## Ca2AgAuSb2 (space group Pm)
r2SCAN+rVV10 results
nearest neighbours (Au–Sb): 2.90 Å
nearest neighbours (Ca–Au): 2.90 Å
nearest neighbours (Ag–Sb): 2.91 Å
nearest neighbours (Ca–Ag): 2.92 Å

## double perovskite La2CuIrO6 (space group P-1)
r2SCAN+U results
net moment: 0.20 μB per atom

## ZrF4 (space group P2_1/c), F self-interstitial, in the growth that favours it most
r2SCAN with HSE06 band edges results
formation energy with Fermi level at valence band top (charge +1): 0.83 eV
formation energy with Fermi level at valence band top (charge 0): 2.39 eV
formation energy with Fermi level at valence band top (charge -1): 4.81 eV

## YPd (space group Cmcm)
r2SCAN meta-GGA results
field gradient Vzz (Y): 0.88 ×10²¹ V/m²
field gradient's asymmetry (Y): 0.90